teepleite (Na$_2$H$_4$BO$_4$Cl) was studied in hybrid DFT (HSE06), where its calculated band gap equals 6.69 eV.
Ba$_4$BiInO$_8$ (Cmmm, no. 65) was studied in hybrid DFT (HSE06), where its calculated band gap equals 2.65 eV.